DFT results

Task: estimate the r²SCAN with HSE06 band edges result for Fe on Ca's site in K2NiF4-type Ca2SiO4 in I4/mmm.
Answer: emission width at 300 K (electron capture at charge +1) 0.71 eV

Q: What does r2SCAN give for rhombohedral Cr3 Mg2 S8 Sc1 in No. 166?
A: The Neel temperature is 70 K, the mean field temperature is 140 K, the Curie Weiss temperature is 120 K, the magnon bandwidth is 41 meV, the fastest magnon speed is 1.8 km/s and the slowest magnon speed is 1.5 km/s.